Calculated properties

Task: estimate the r2SCAN+rVV10 result for SbBr3 in Pnma.
Answer: V_zz at the Sb nucleus -20.5 ×10²¹ V/m², Sb quadrupolar asymmetry parameter η_Q 0.21, magnitude of e²qQ/h at the Sb site 269 MHz and max. NQR freq. (Sb) 80.0 MHz

Q: What does r2SCAN+U+rVV10 give for KLiMnBr4 in P21/m?
A: The V_zz at the K nucleus is -0.98 ×10²¹ V/m², the K quadrupolar asymmetry parameter η_Q is 0.19, the magnitude of e²qQ/h at the K site is 1.44 MHz, the max. NQR freq. (K) is 0.722 MHz, the V_zz at the Li nucleus is -0.056 ×10²¹ V/m² and the Li quadrupolar asymmetry parameter η_Q is 0.26.

Q: What does r2SCAN+rVV10 give for orthorhombic K2LiAsS4 in Fddd, #70?
A: The V_zz at the K nucleus is 2.10 ×10²¹ V/m², the K quadrupolar asymmetry parameter η_Q is 0.61, the magnitude of e²qQ/h at the K site is 3.06 MHz, the max. NQR freq. (K) is 1.62 MHz, the V_zz at the Li nucleus is 0.055 ×10²¹ V/m² and the Li quadrupolar asymmetry parameter η_Q is 0.70.

Task: estimate the r²SCAN result for cubic Cr3GaC in Pm-3m, #221.
Answer: V_zz at the Cr nucleus -7.25 ×10²¹ V/m², Cr quadrupolar asymmetry parameter η_Q 0.00, magnitude of e²qQ/h at the Cr site 26.3 MHz, max. NQR freq. (Cr) 13.1 MHz, V_zz at the Ga nucleus 0.00 ×10²¹ V/m² and V_zz at the C nucleus 0.00 ×10²¹ V/m²

Q: What does r²SCAN give for tetragonal Zr2SnGeTe2 in P-4m2, #115?
A: The V_zz at the Zr nucleus is -4.27 ×10²¹ V/m², the Zr quadrupolar asymmetry parameter η_Q is 0.34, the magnitude of e²qQ/h at the Zr site is 18.2 MHz, the max. NQR freq. (Zr) is 5.33 MHz, the V_zz at the Sn nucleus is -23.9 ×10²¹ V/m² and the Sn quadrupolar asymmetry parameter η_Q is 0.00.

Q: What does r²SCAN give for rhombohedral Ca2Pd3Al in R-3m, #166?
A: The V_zz at the Ca nucleus is 0.55 ×10²¹ V/m², the Ca quadrupolar asymmetry parameter η_Q is 0.00, the magnitude of e²qQ/h at the Ca site is 0.546 MHz, the max. NQR freq. (Ca) is 0.117 MHz, the V_zz at the Pd nucleus is -11.3 ×10²¹ V/m² and the Pd quadrupolar asymmetry parameter η_Q is 0.76.

Task: estimate the r²SCAN result for orthorhombic NdAsS in Pnma, #62.
Answer: V_zz at the As nucleus -30.9 ×10²¹ V/m², As quadrupolar asymmetry parameter η_Q 0.23, magnitude of e²qQ/h at the As site 233 MHz, max. NQR freq. (As) 117 MHz, V_zz at the S nucleus -2.44 ×10²¹ V/m² and S quadrupolar asymmetry parameter η_Q 0.25

Q: What does r2SCAN+rVV10 give for tetragonal Cs2RbSn2Br7 in I4/mmm, #139?
A: The V_zz at the Cs nucleus is -2.95 ×10²¹ V/m², the Cs quadrupolar asymmetry parameter η_Q is 0.00, the magnitude of e²qQ/h at the Cs site is 0.245 MHz, the max. NQR freq. (Cs) is 0.052 MHz, the V_zz at the Rb nucleus is 0.54 ×10²¹ V/m² and the Rb quadrupolar asymmetry parameter η_Q is 0.00.

Task: estimate the r²SCAN result for orthorhombic Ag2Au5Ga in Pbam, #55.
Answer: V_zz at the Ag nucleus 1.04 ×10²¹ V/m², Ag quadrupolar asymmetry parameter η_Q 0.88, V_zz at the Ga nucleus 3.29 ×10²¹ V/m², Ga quadrupolar asymmetry parameter η_Q 0.16, magnitude of e²qQ/h at the Ga site 13.6 MHz and max. NQR freq. (Ga) 6.84 MHz

Q: What does r²SCAN give for orthorhombic CaPd5Au6 in Cmmm, #65?
A: The V_zz at the Ca nucleus is 0.37 ×10²¹ V/m², the Ca quadrupolar asymmetry parameter η_Q is 0.43, the magnitude of e²qQ/h at the Ca site is 0.365 MHz and the max. NQR freq. (Ca) is 0.077 MHz.

Task: estimate the r²SCAN result for CaRhGa3 in I4mm.
Answer: V_zz at the Ca nucleus 2.11 ×10²¹ V/m², Ca quadrupolar asymmetry parameter η_Q 0.00, magnitude of e²qQ/h at the Ca site 2.08 MHz and max. NQR freq. (Ca) 0.446 MHz

Task: estimate the r²SCAN result for SnGe3 in P-4m2.
Answer: V_zz at the Sn nucleus -0.78 ×10²¹ V/m² and Sn quadrupolar asymmetry parameter η_Q 0.00

Task: estimate the r²SCAN result for VSnSb in Fddd.
Answer: V_zz at the Sb nucleus -22.9 ×10²¹ V/m², Sb quadrupolar asymmetry parameter η_Q 0.38, magnitude of e²qQ/h at the Sb site 301 MHz and max. NQR freq. (Sb) 87.8 MHz

Q: What does r2SCAN+rVV10 give for tetragonal AgIn4GaSe8 in P-42m, #111?
A: The V_zz at the Ga nucleus is 1.72 ×10²¹ V/m², the Ga quadrupolar asymmetry parameter η_Q is 0.00, the magnitude of e²qQ/h at the Ga site is 7.10 MHz and the max. NQR freq. (Ga) is 3.55 MHz.

Task: estimate the r²SCAN result for BaGeV2O8 in P-3.
Answer: V_zz at the Ba nucleus -7.72 ×10²¹ V/m², Ba quadrupolar asymmetry parameter η_Q 0.00, magnitude of e²qQ/h at the Ba site 44.1 MHz, max. NQR freq. (Ba) 22.0 MHz, V_zz at the Ge nucleus -0.99 ×10²¹ V/m² and Ge quadrupolar asymmetry parameter η_Q 0.00

Task: estimate the r2SCAN+rVV10 result for triclinic C11H14ClN3O2S in P-1, #2.
Answer: V_zz at the S nucleus 18.4 ×10²¹ V/m², S quadrupolar asymmetry parameter η_Q 0.81, magnitude of e²qQ/h at the S site 30.8 MHz, max. NQR freq. (S) 17.0 MHz, V_zz at the Cl nucleus 35.0 ×10²¹ V/m² and Cl quadrupolar asymmetry parameter η_Q 0.14

Task: estimate the r2SCAN+U+rVV10 result for rhombohedral Na2MnGeBr6 in R3, #146.
Answer: V_zz at the Mn nucleus 0.35 ×10²¹ V/m², Mn quadrupolar asymmetry parameter η_Q 0.00, magnitude of e²qQ/h at the Mn site 2.76 MHz, max. NQR freq. (Mn) 0.829 MHz, V_zz at the Ge nucleus -0.056 ×10²¹ V/m² and Ge quadrupolar asymmetry parameter η_Q 0.92

Task: estimate the r2SCAN+rVV10 result for BaAu2SnSe4 in I222.
Answer: V_zz at the Se nucleus -27.2 ×10²¹ V/m² and Se quadrupolar asymmetry parameter η_Q 0.77

Q: What does r²SCAN give for orthorhombic SrPtZn2 in Cmcm, #63?
A: The V_zz at the Sr nucleus is 6.89 ×10²¹ V/m², the Sr quadrupolar asymmetry parameter η_Q is 0.99, the magnitude of e²qQ/h at the Sr site is 50.8 MHz, the max. NQR freq. (Sr) is 7.76 MHz, the V_zz at the Zn nucleus is 5.68 ×10²¹ V/m² and the Zn quadrupolar asymmetry parameter η_Q is 0.35.

Q: What does r2SCAN+rVV10 give for orthorhombic Ba(OH)At in Pnma, #62?
A: The V_zz at the At nucleus is -4.90 ×10²¹ V/m² and the At quadrupolar asymmetry parameter η_Q is 0.43.

Task: estimate the r²SCAN result for rhombohedral Y4CuAg2Zn in R-3m, #166.
Answer: V_zz at the Cu nucleus 0.36 ×10²¹ V/m², Cu quadrupolar asymmetry parameter η_Q 0.00, magnitude of e²qQ/h at the Cu site 1.92 MHz, max. NQR freq. (Cu) 0.961 MHz, V_zz at the Ag nucleus -0.03 ×10²¹ V/m² and V_zz at the Zn nucleus -0.53 ×10²¹ V/m²

Task: estimate the r²SCAN result for tetragonal LiPt2Al in I4/mmm, #139.
Answer: V_zz at the Li nucleus -0.03 ×10²¹ V/m², V_zz at the Al nucleus -0.59 ×10²¹ V/m², Al quadrupolar asymmetry parameter η_Q 0.00, magnitude of e²qQ/h at the Al site 2.09 MHz and max. NQR freq. (Al) 0.626 MHz

Task: estimate the r2SCAN+rVV10 result for cubic PtBi3 in Im-3, #204.
Answer: V_zz at the Bi nucleus -13.8 ×10²¹ V/m², Bi quadrupolar asymmetry parameter η_Q 0.78, magnitude of e²qQ/h at the Bi site 141 MHz and max. NQR freq. (Bi) 22.3 MHz

Q: What does r²SCAN give for Zr4AuC2Sb in P-6m2?
A: The V_zz at the Sb nucleus is -27.4 ×10²¹ V/m², the Sb quadrupolar asymmetry parameter η_Q is 0.00, the magnitude of e²qQ/h at the Sb site is 359 MHz and the max. NQR freq. (Sb) is 108 MHz.